DFT results

Task: estimate the r2SCAN meta-GGA result for Ba₃YPtRuO₉ (space group C2/m, no. 12).
Answer: constant-volume heat capacity (Cv, 50 K) 76 J/(mol K), constant-volume heat capacity (Cv, 100 K) 159 J/(mol K), constant-volume heat capacity (Cv, 200 K) 256 J/(mol K), constant-volume heat capacity (Cv, 298 K) 304 J/(mol K), constant-volume heat capacity (Cv, 600 K) 352 J/(mol K) and constant-volume heat capacity (Cv, 1000 K) 366 J/(mol K)

Task: estimate the r2SCAN, quasi-harmonic to first order, at constant pressure, with the electrons' part, if any result for LaGeBO5 (space group P31).
Answer: r2SCAN isobaric heat capacity at 300 K 133.6 J/(mol K)

Task: estimate the r2SCAN meta-GGA result for SrRu2C2 (space group Fddd).
Answer: hull distance 18 meV/atom, cohesive energy E_c 5.99 eV/atom, density of states at the Fermi level 0.18 per eV per atom, bare electronic specific heat coefficient γ 2.05 mJ/(mol K²) and calculated density 7.42 g/cc

Q: What does r2SCAN meta-GGA give for Rh2HfSn (space group Fm-3m)?
A: The hull distance is 39 meV/atom, the cohesive energy E_c is 5.93 eV/atom, the density of states at the Fermi level is 0.75 per eV per atom, the bare electronic specific heat coefficient γ is 7.04 mJ/(mol K²), the calculated density is 12.43 g/cc and the formation energy with SOC is -0.801 eV/atom.

Q: What does PET-OMAD-S (machine-learned potential) give for Ag₃Cu (space group P4/mmm, no. 123)?
A: The softest optical mode frequency at q = 0 (negative if unstable) is 89.57 cm-1, the average linear thermal expansion coefficient at 300 K is 18.15 ppm/K, the Gruneisen gamma at 300 K is 2.493, the C_P(T = 300 K) is 100.48 J/(mol K) and the entropy (298.15 K) is 159.68 J/(mol K).

Q: What does r2SCAN meta-GGA give for m-ZrO₂?
A: The vibrational entropy at 50 K is 1.8 J/(mol K), the vibrational entropy at 100 K is 9.6 J/(mol K), the vibrational entropy at 200 K is 30.9 J/(mol K), the vibrational entropy at 298 K is 51.0 J/(mol K), the vibrational entropy at 600 K is 95.7 J/(mol K) and the vibrational entropy at 1000 K is 132.0 J/(mol K).
Experimentally, it has a standard entropy of 50.36 J/(mol K) (α, 298 K).

Task: estimate the PBEsol+DMFT result for Mn₄PdFe (space group Amm2, no. 38).
Answer: Sommerfeld coefficient γ 36.876 mJ/(mol K²)

Q: What does r2SCAN meta-GGA give for Y₅Pd₂Zn (space group I4/mcm, no. 140)?
A: The hull distance is 32 meV/atom, the cohesive energy E_c is 4.32 eV/atom, the density of states at the Fermi level is 1.02 per eV per atom, the bare electronic specific heat coefficient γ is 19.12 mJ/(mol K²) and the calculated density is 5.97 g/cc.

Q: What does r2SCAN meta-GGA give for Sr₃Pd₄Al₂ (space group C2/m, no. 12)?
A: The hull distance is 8 meV/atom, the cohesive energy E_c is 3.95 eV/atom, the density of states at the Fermi level is 0.45 per eV per atom, the bare electronic specific heat coefficient γ is 9.63 mJ/(mol K²) and the calculated density is 5.82 g/cc.

Q: What does r2SCAN+rVV10 give for Ba₂Pt (space group R-3m, no. 166)?
A: The vibrational entropy at 50 K is 41.7 J/(mol K), the vibrational entropy at 100 K is 84.3 J/(mol K), the vibrational entropy at 200 K is 133.8 J/(mol K), the vibrational entropy at 298 K is 163.2 J/(mol K), the vibrational entropy at 600 K is 215.1 J/(mol K) and the vibrational entropy at 1000 K is 253.2 J/(mol K).

Task: estimate the r2SCAN+rVV10 result for PdGe₄ (space group P4/nbm, no. 125).
Answer: hull distance 253 meV/atom, cohesive energy E_c 4.06 eV/atom, density of states at the Fermi level 0.40 per eV per atom, bare electronic specific heat coefficient γ 4.70 mJ/(mol K²) and calculated density 7.31 g/cc

Task: estimate the r2SCAN meta-GGA result for V₃Sn (space group Pm-3n, no. 223).
Answer: constant-volume heat capacity (Cv, 50 K) 17.2 J/(mol K), constant-volume heat capacity (Cv, 100 K) 53.6 J/(mol K), constant-volume heat capacity (Cv, 200 K) 84.0 J/(mol K), constant-volume heat capacity (Cv, 298 K) 92.0 J/(mol K), constant-volume heat capacity (Cv, 600 K) 98.0 J/(mol K) and constant-volume heat capacity (Cv, 1000 K) 99.2 J/(mol K)

Task: estimate the r2SCAN meta-GGA result for Ti₄AuC₂Bi (space group P-6m2, no. 187).
Answer: hull distance 77 meV/atom, cohesive energy E_c 5.60 eV/atom, density of states at the Fermi level 0.60 per eV per atom, bare electronic specific heat coefficient γ 11.28 mJ/(mol K²), calculated density 8.69 g/cc and formation energy with SOC -0.640 eV/atom

Q: What does r2SCAN+rVV10, harmonic, at constant volume give for ThRhPd2 (space group P4/mmm)?
A: The harmonic heat capacity at 298 K by r2SCAN is 96.8 J/(mol K).

Q: What does r2SCAN meta-GGA give for full-Heusler Co₂FeGa?
A: The isobaric heat capacity at 300 K is 93.6 J/(mol K), the gravimetric heat capacity (T = 300 K) is 0.385 J/(g K) and the electronic specific heat C_el is 1.2 J/(mol K).

Q: What does r2SCAN+rVV10 give for amorphous Si75Zr25 oxynitride with 59% N (remark: a learned potential made the glass)?
A: The vibrational entropy (300 K) is 1.60 k_B per atom and the zero-point vibrational energy is 99.1 meV/atom.